Calculated properties

r2SCAN meta-GGA run on Ta5AlB2 (I4/mcm) finished: ⟨V_Bader⟩(Ta) = 15.8 Å^3, ⟨V_Bader⟩(Al) = 13.9 Å^3, ⟨V_Bader⟩(B) = 11.2 Å^3
r2SCAN+rVV10 run on Sr2CeHfAs4 (P2/m) finished: ⟨V_Bader⟩(Sr) = 19.4 Å^3, ⟨V_Bader⟩(Ce) = 20.1 Å^3, ⟨V_Bader⟩(Hf) = 15.1 Å^3, ⟨V_Bader⟩(As) = 34.1 Å^3
r2SCAN+rVV10 run on C24H40FeN2O4 (P-1) finished: ⟨V_Bader⟩(N) = 13.8 Å^3, ⟨V_Bader⟩(H) = 6.4 Å^3, ⟨V_Bader⟩(Fe) = 10.0 Å^3, ⟨V_Bader⟩(C) = 9.1 Å^3, ⟨V_Bader⟩(O) = 17.0 Å^3
r2SCAN meta-GGA run on CeMgN2 (Pnma) finished: ⟨V_Bader⟩(Ce) = 16.2 Å^3, ⟨V_Bader⟩(Mg) = 5.1 Å^3, ⟨V_Bader⟩(N) = 15.5 Å^3
r2SCAN meta-GGA run on HfTiFe2Ir2Al2 (P-4m2) finished: ⟨V_Bader⟩(Hf) = 11.6 Å^3, ⟨V_Bader⟩(Ti) = 8.7 Å^3, ⟨V_Bader⟩(Fe) = 14.3 Å^3, ⟨V_Bader⟩(Ir) = 25.3 Å^3, ⟨V_Bader⟩(Al) = 5.6 Å^3
r2SCAN meta-GGA run on Ti5CoSb2 (I4/mcm) finished: ⟨V_Bader⟩(Ti) = 12.3 Å^3, ⟨V_Bader⟩(Co) = 18.5 Å^3, ⟨V_Bader⟩(Sb) = 29.2 Å^3
r2SCAN meta-GGA run on GdB6 (Pm-3m) finished: ⟨V_Bader⟩(Gd) = 16.7 Å^3, ⟨V_Bader⟩(B) = 8.7 Å^3
r2SCAN meta-GGA run on Ti2W (P21/m) finished: ⟨V_Bader⟩(Ti) = 13.1 Å^3, ⟨V_Bader⟩(W) = 23.3 Å^3
r2SCAN+rVV10 run on RaAl2Cl8 (P2/c) finished: ⟨V_Bader⟩(Ra) = 31.2 Å^3, ⟨V_Bader⟩(Al) = 4.5 Å^3, ⟨V_Bader⟩(Cl) = 34.6 Å^3
r2SCAN meta-GGA run on NbPd2Al3 (P4/mmm) finished: ⟨V_Bader⟩(Nb) = 18.8 Å^3, ⟨V_Bader⟩(Pd) = 21.8 Å^3, ⟨V_Bader⟩(Al) = 9.2 Å^3
r2SCAN meta-GGA run on Sc5Pt2Te2 (Cmce) finished: ⟨V_Bader⟩(Sc) = 11.9 Å^3, ⟨V_Bader⟩(Pt) = 31.9 Å^3, ⟨V_Bader⟩(Te) = 39.6 Å^3
r2SCAN meta-GGA run on Sc2GeAs (R-3m) finished: ⟨V_Bader⟩(Sc) = 11.4 Å^3, ⟨V_Bader⟩(Ge) = 30.8 Å^3, ⟨V_Bader⟩(As) = 29.2 Å^3
r2SCAN meta-GGA run on Ca3AgAl8 (R3m) finished: ⟨V_Bader⟩(Ca) = 14.3 Å^3, ⟨V_Bader⟩(Ag) = 24.7 Å^3, ⟨V_Bader⟩(Al) = 22.3 Å^3
r2SCAN+rVV10 run on KCuSeBr6 (C2) finished: ⟨V_Bader⟩(K) = 22.5 Å^3, ⟨V_Bader⟩(Cu) = 14.0 Å^3, ⟨V_Bader⟩(Se) = 16.8 Å^3, ⟨V_Bader⟩(Br) = 37.2 Å^3
r2SCAN meta-GGA run on CrNi5 (Cmmm) finished: ⟨V_Bader⟩(Cr) = 9.6 Å^3
r2SCAN+U run on Mn3Cr2Sn(PO4)6 (P1) finished: ⟨V_Bader⟩(Mn) = 8.4 Å^3, ⟨V_Bader⟩(Cr) = 8.9 Å^3, ⟨V_Bader⟩(Sn) = 9.8 Å^3, ⟨V_Bader⟩(P) = 2.8 Å^3, ⟨V_Bader⟩(O) = 14.9 Å^3
r2SCAN meta-GGA run on Mg2TiZn6 (P6/mmm) finished: ⟨V_Bader⟩(Mg) = 6.1 Å^3, ⟨V_Bader⟩(Ti) = 12.2 Å^3, ⟨V_Bader⟩(Zn) = 19.7 Å^3
r2SCAN+U+rVV10 run on AgCu2Br6 (C2/c) finished: ⟨V_Bader⟩(Ag) = 17.8 Å^3, ⟨V_Bader⟩(Cu) = 14.4 Å^3, ⟨V_Bader⟩(Br) = 31.7 Å^3
r2SCAN meta-GGA run on Y2IrIn8 (P4/mmm) finished: ⟨V_Bader⟩(Y) = 17.1 Å^3, ⟨V_Bader⟩(Ir) = 24.6 Å^3, ⟨V_Bader⟩(In) = 25.0 Å^3
r2SCAN meta-GGA run on Zr4CuAl (P4/mcc) finished: ⟨V_Bader⟩(Zr) = 19.7 Å^3, ⟨V_Bader⟩(Cu) = 19.6 Å^3, ⟨V_Bader⟩(Al) = 21.5 Å^3
r2SCAN meta-GGA run on V6GeSb (Pm-3) finished: ⟨V_Bader⟩(V) = 12.0 Å^3, ⟨V_Bader⟩(Ge) = 18.5 Å^3, ⟨V_Bader⟩(Sb) = 22.2 Å^3
r2SCAN meta-GGA run on Dy3Tl5 (Cmcm) finished: ⟨V_Bader⟩(Dy) = 19.4 Å^3, ⟨V_Bader⟩(Tl) = 30.6 Å^3
r2SCAN+rVV10 run on Y4Sb2TeSe (P2/m) finished: ⟨V_Bader⟩(Y) = 16.8 Å^3, ⟨V_Bader⟩(Sb) = 40.9 Å^3, ⟨V_Bader⟩(Te) = 40.1 Å^3, ⟨V_Bader⟩(Se) = 34.6 Å^3
r2SCAN meta-GGA run on Cu5Ag (Cmmm) finished: ⟨V_Bader⟩(Cu) = 11.8 Å^3, ⟨V_Bader⟩(Ag) = 15.5 Å^3